DFT results

Within DFT-PBEsol, 15R-SiC is found to have a conventional cell volume (hexagonal axes, 30 atoms) of 310.0 Å³ and a volume per atom of 10.33 Å³. Within r²SCAN+rVV10, rhombohedral RbK2Au3Sb2 in R-3m is found to have a unit-cell volume (hexagonal axes, Z = 3) of 722.2 Å³.